r2SCAN+SOC gives PScSe₄ (space group C2/m) a VB spin splitting of 0.00 meV, a spin-splitting coefficient α_VB of 0.00 eV Å, a conduction-band spin splitting of 0.00 meV and a SOC-induced spin-splitting parameter α (conduction band) of 0.00 eV Å.
r2SCAN+SOC predicts that Cs₃F₇Zr (space group Cm) has a VB spin splitting of 1 meV and a conduction-band spin splitting of 0.00 meV.